IrPd [P4/mmm]
functional: LDA (VWN)
N(E) within ~0.4 eV of E_F: 1.288 states/eV per atom

TaNbC₂ [P4/nmm], (2+2) SL
functional: WC
N(E) within ~0.4 eV of E_F: 0.342 states/eV per atom